formula  space group  case  theory  remark  result
Sr2Pt3CuSi4  #115  -  DFT (r2SCAN)  -  energy above hull (E_hull) 21 meV/atom; cohesive energy (E_coh) 5.15 eV/atom; density of states at the Fermi level 0.41 per eV per atom; bare electronic specific heat coefficient γ 9.6 mJ/(mol K²); crystallographic density Dx 8.58 g/cm^3; formation energy per atom including spin-orbit coupling -0.828 eV/atom
LaRh3Ge2  #74  -  DFT (r2SCAN)  -  energy above hull (E_hull) 0.0 meV/atom; cohesive energy (E_coh) 5.58 eV/atom; density of states at the Fermi level 0.16 per eV per atom; bare electronic specific heat coefficient γ 2.22 mJ/(mol K²); crystallographic density Dx 9.43 g/cm^3
MgSn4Te5  I4/m  temperature: 300  PET-OMAD, anharmonic (SCPH), at 300 K, on a structure that the potential relaxed and DFT didn't  -  V(300 K) from SCPH with an ML potential 30.55 Å^3/atom; vibrational entropy at 300 K from SCPH with a machine-learning potential 483 J/(mol K)
Ti4Ag3Au3  #65  -  PBEsol+DMFT  -  γ 49.26 mJ/(mol K²)
RhPt3  #139  -  DFT (r2SCAN)  -  energy above hull (E_hull) 0.0 meV/atom; cohesive energy (E_coh) 5.65 eV/atom; density of states at the Fermi level 1.27 per eV per atom; bare electronic specific heat coefficient γ 12.00 mJ/(mol K²); crystallographic density Dx 19.07 g/cm^3; formation energy per atom including spin-orbit coupling -0.028 eV/atom
Hf6CrTe2  P-62m  -  DFT (r2SCAN)  -  energy above hull (E_hull) 65 meV/atom; cohesive energy (E_coh) 5.46 eV/atom; density of states at the Fermi level 0.57 per eV per atom; bare electronic specific heat coefficient γ 12.06 mJ/(mol K²); crystallographic density Dx 12.2 g/cm^3; formation energy per atom including spin-orbit coupling -0.321 eV/atom
Ag2ZnIn2S5  #8  -  DFT (r2SCAN)  -  S_vib at 50 K 67 J/(mol K); S_vib at 100 K 148 J/(mol K); S_vib at 200 K 274 J/(mol K); S_vib at 298 K 363 J/(mol K); S_vib at 600 K 529 J/(mol K); S_vib at 1000 K 655 J/(mol K)
Bi2GeSe4  #166  -  r2SCAN+rVV10  -  heat capacity at constant volume (50 K) 93.1 J/(mol K); heat capacity at constant volume (100 K) 144.2 J/(mol K); heat capacity at constant volume (200 K) 165.9 J/(mol K); heat capacity at constant volume (298 K) 170.8 J/(mol K); heat capacity at constant volume (600 K) 173.6 J/(mol K); heat capacity at constant volume (1000 K) 174.3 J/(mol K)
CaS3O10  #14  -  DFT (r2SCAN)  -  S_vib at 50 K 27 J/(mol K); S_vib at 100 K 80 J/(mol K); S_vib at 200 K 176 J/(mol K); S_vib at 298 K 256 J/(mol K); S_vib at 600 K 437 J/(mol K); S_vib at 1000 K 596 J/(mol K)
Cr5Ir  #123  -  PBEsol+DMFT  -  γ 19.776 mJ/(mol K²)
Ni2Rh6Pd  #12  -  DFT (r2SCAN)  -  energy above hull (E_hull) 62 meV/atom; cohesive energy (E_coh) 5.06 eV/atom; density of states at the Fermi level 1.48 per eV per atom; bare electronic specific heat coefficient γ 31.32 mJ/(mol K²); crystallographic density Dx 11.64 g/cm^3
YZrCo2Al  #44  -  DFT (r2SCAN)  -  energy above hull (E_hull) 121 meV/atom; cohesive energy (E_coh) 4.86 eV/atom; density of states at the Fermi level 0.58 per eV per atom; bare electronic specific heat coefficient γ 6.80 mJ/(mol K²); crystallographic density Dx 6.21 g/cm^3
Cu3Au-type Pt3Pb  -  -  a learned potential, harmonic, on a structure that the potential relaxed and DFT didn't  -  MLIP ratio of the top to the bottom of the first phonon gap (1 if gapless) 1; zero-point vibrational energy (ZPVE) from a machine-learning interatomic potential 18.6 meV/atom; harmonic lattice entropy at 298 K from ML force field phonons 181.2 J/(mol K)
amorphous La20O60Sc20  -  -  r2SCAN+rVV10  a learned potential made the glass  vibrational entropy at 300 K 2.68 k_B per atom; vibrational zero-point energy 57.8 meV/atom
ScTiAl6  P4/mmm  -  DFT (r2SCAN)  -  energy above hull (E_hull) 16 meV/atom; cohesive energy (E_coh) 4.23 eV/atom; density of states at the Fermi level 0.35 per eV per atom; bare electronic specific heat coefficient γ 6.56 mJ/(mol K²); crystallographic density Dx 3.25 g/cm^3
Ca2LaAg6  #191  -  DFT (r2SCAN)  -  energy above hull (E_hull) 29 meV/atom; cohesive energy (E_coh) 3.07 eV/atom; density of states at the Fermi level 0.51 per eV per atom; bare electronic specific heat coefficient γ 10.71 mJ/(mol K²); crystallographic density Dx 6.69 g/cm^3
V6CrAl2  #164  -  DFT (r2SCAN)  -  energy above hull (E_hull) 159 meV/atom; cohesive energy (E_coh) 4.39 eV/atom; density of states at the Fermi level 0.84 per eV per atom; bare electronic specific heat coefficient γ 17.91 mJ/(mol K²); crystallographic density Dx 5.58 g/cm^3
Hf3GeN2  #194  -  DFT (r2SCAN)  -  heat capacity at constant volume (50 K) 35.4 J/(mol K); heat capacity at constant volume (100 K) 73.8 J/(mol K); heat capacity at constant volume (200 K) 109.8 J/(mol K); heat capacity at constant volume (298 K) 126.6 J/(mol K); heat capacity at constant volume (600 K) 142.8 J/(mol K); heat capacity at constant volume (1000 K) 147.0 J/(mol K)
La4PTe2S  P2/m  -  r2SCAN+rVV10  -  energy above hull (E_hull) 0.0 meV/atom; cohesive energy (E_coh) 5.61 eV/atom; density of states at the Fermi level 0.44 per eV per atom; bare electronic specific heat coefficient γ 8.32 mJ/(mol K²); crystallographic density Dx 6.06 g/cm^3; formation energy per atom including spin-orbit coupling -2.037 eV/atom
ZrPd2Au2  #12  -  DFT (r2SCAN)  -  energy above hull (E_hull) 0.0 meV/atom; cohesive energy (E_coh) 4.76 eV/atom; density of states at the Fermi level 0.43 per eV per atom; bare electronic specific heat coefficient γ 5.10 mJ/(mol K²); crystallographic density Dx 13.68 g/cm^3; formation energy per atom including spin-orbit coupling -0.629 eV/atom
Ca3Mo2O7  Cc  -  r2SCAN+U  -  heat capacity at constant volume (50 K) 28 J/(mol K); heat capacity at constant volume (100 K) 95 J/(mol K); heat capacity at constant volume (200 K) 192 J/(mol K); heat capacity at constant volume (298 K) 238 J/(mol K); heat capacity at constant volume (600 K) 281 J/(mol K); heat capacity at constant volume (1000 K) 293 J/(mol K)
ZrNbW6  #123  -  DFT (r2SCAN)  -  energy above hull (E_hull) 106 meV/atom; cohesive energy (E_coh) 7.47 eV/atom; density of states at the Fermi level 0.49 per eV per atom; bare electronic specific heat coefficient γ 9.20 mJ/(mol K²); crystallographic density Dx 16.08 g/cm^3; formation energy per atom including spin-orbit coupling 0.033 eV/atom
Co9ZnGa2  #123  -  PBEsol+DMFT  -  γ 171.4 mJ/(mol K²)
TaCoRhGa  #216  -  DFT (r2SCAN)  -  energy above hull (E_hull) 38 meV/atom; cohesive energy (E_coh) 5.75 eV/atom; density of states at the Fermi level 0.14 per eV per atom; bare electronic specific heat coefficient γ 1.36 mJ/(mol K²); crystallographic density Dx 12.14 g/cm^3; formation energy per atom including spin-orbit coupling -0.505 eV/atom
Gd2Co2I  #187  -  DFT (r2SCAN)  -  energy above hull (E_hull) 0.0 meV/atom; cohesive energy (E_coh) 4.33 eV/atom; density of states at the Fermi level 1.01 per eV per atom; bare electronic specific heat coefficient γ 11.85 mJ/(mol K²); crystallographic density Dx 7.78 g/cm^3; formation energy per atom including spin-orbit coupling -0.574 eV/atom
FePt5Ag2  #139  -  DFT (r2SCAN)  -  energy above hull (E_hull) 41 meV/atom; cohesive energy (E_coh) 5.00 eV/atom; density of states at the Fermi level 0.48 per eV per atom; bare electronic specific heat coefficient γ 9.04 mJ/(mol K²); crystallographic density Dx 16.78 g/cm^3; formation energy per atom including spin-orbit coupling -0.129 eV/atom
Y2Ir2Si2C  #12  -  DFT (r2SCAN)  -  energy above hull (E_hull) 93 meV/atom; cohesive energy (E_coh) 6.54 eV/atom; density of states at the Fermi level 0.40 per eV per atom; bare electronic specific heat coefficient γ 6.65 mJ/(mol K²); crystallographic density Dx 8.95 g/cm^3; formation energy per atom including spin-orbit coupling -0.901 eV/atom
ScRh4Ga3  R-3m  -  DFT (r2SCAN)  -  energy above hull (E_hull) 0.0 meV/atom; cohesive energy (E_coh) 5.19 eV/atom; density of states at the Fermi level 0.26 per eV per atom; bare electronic specific heat coefficient γ 4.96 mJ/(mol K²); crystallographic density Dx 9.77 g/cm^3
Ir2WO7  #4  -  PET-OMat, harmonic, at constant volume, on a structure that the potential relaxed and DFT didn't  -  lattice specific heat Cv at 298 K (harmonic phonons, ML potential) 181 J/(mol K)
Fe6GaGe  #187  -  DFT (r2SCAN)  -  energy above hull (E_hull) 37 meV/atom; cohesive energy (E_coh) 4.40 eV/atom; density of states at the Fermi level 0.50 per eV per atom; bare electronic specific heat coefficient γ 9.44 mJ/(mol K²); crystallographic density Dx 8.13 g/cm^3
Cu6CrO8  Fm-3m  element: Cr  harmonic phonons (r2SCAN+U, with PBEsol+U's Born charges)  -  upper limit over lower limit of the lowest-frequency gap in the r2SCAN+U phonon spectrum (set to 1 without a gap) 1.01; phonon zero-point energy EZP from r2SCAN with a Hubbard U correction 67.9 meV/atom; vibrational entropy at 298 K (r2SCAN+U) 278 J/(mol K); phonon heat capacity at 298 K in the harmonic approximation (r2SCAN+U) 284 J/(mol K); Cr-projected mean phonon frequency from r2SCAN+U 257 1/cm; r2SCAN+U mean force constant of Cr 225 N/m
GdRhP  #109  -  PBEsol+DMFT  -  γ 3.132 mJ/(mol K²)